Simulation summary

rVV10 predicts that sulvanite Cu3VS4 has a volume of the unit cell (8 atoms) of 159.1 Å³ and a volume per atom of 19.89 Å³. r2SCAN meta-GGA gives Li2Pd2Sn (space group No. 160) a cell volume V (hexagonal axes) of 226.3 Å³ and a number of formula units Z of 3. r2SCAN meta-GGA predicts that Y12Co6Ag (space group No. 204) has a unit-cell volume of 913.5 Å³ and a number of formula units Z of 2. DFT-LDA gives CdAlInSe4 (space group No. 82) a unit cell volume (14 atoms) of 354.9 Å³. MACE-MPA-0 (machine-learned potential) predicts that body-centered cubic Rb has a unit-cell volume (2 atoms) of 176.8 Å³. PET-OMAD-S (machine-learned potential) predicts that NaAsSe2 (space group No. 8) has a unit cell volume (8 atoms) of 193.0 Å³. r2SCAN meta-GGA predicts that wurtz-stannite Cu2HgSiS4 has a unit cell volume (16 atoms) of 307.6 Å³ and a volume per atom of 19.23 Å³. SG4 gives WNiGa (space group No. 65) a cell volume of 160.9 Å³ and a number of formula units Z of 4. LAK gives Sr2TiBiO6 (space group Fm-3m) a unit cell volume of 571.9 Å³, a number of atoms in the cell of 40 and a volume per atom of 14.30 Å³. rev-vdW-DF2 gives Ru2CuAl3 (space group No. 65) a unit cell volume (12 atoms) of 160.5 Å³. rev-vdW-DF2 predicts that NbAs (space group No. 109) has a unit cell volume of 142.1 Å³ and a number of formula units Z of 4. r2SCAN meta-GGA predicts that Rh2PdAl3 (space group No. 123) has a cell volume V of 81.48 Å³ and a number of formula units Z of 1. r2SCAN+rVV10 gives Cu2ZnGeTe4 (space group No. 121) a unit cell volume (16 atoms) of 428.3 Å³. MACE-MPA-0 (machine-learned potential) gives KCaI3 (space group No. 221) a unit cell volume (Z = 1) of 236.2 Å³. r2SCAN+rVV10 gives Sc4Sb3Te (space group P63/mmc) a unit-cell volume of 403.2 Å³ and a number of formula units Z of 2. MACE-MPA-0 (machine-learned potential) gives CuPt-ordered GaAlAs2 (space group No. 160) a cell volume (hexagonal axes) of 282.3 Å³ and a number of atoms in the cell of 12. HSE06 hybrid DFT predicts that B2NSb (space group R3m) has a unit-cell volume (hexagonal axes, Z = 6) of 285.6 Å³. r2SCAN meta-GGA gives GaSiO3 (space group No. 88) a cell volume V of 2522 Å³ and a number of atoms in the cell of 160. r2SCAN+U gives MnVO2 (space group No. 166) a volume of the conventional unit cell (hexagonal axes, 12 atoms) of 126.0 Å³. r2SCAN meta-GGA gives Co2Pt3 (space group No. 213) a unit cell volume of 275.0 Å³ and a number of formula units Z of 4. DFT (PBEsol) gives Ni3Se2 (space group No. 63) a cell volume (20 atoms) of 268.6 Å³ and a volume per atom of 13.43 Å³. r2SCAN meta-GGA gives Sc8InGaAl2N12 (space group P-1) a unit-cell volume (Z = 1) of 259.5 Å³. PBEsol+D3 predicts that Ge3As2Sb (space group No. 12) (remark: doubtful: it relaxed to a cell whose proportions differ from the given one's by over 8%) has a conventional cell volume (24 atoms) of 573.7 Å³. PBE+D3(BJ) gives InGaBiI (space group No. 186) a unit cell volume (8 atoms) of 287.4 Å³.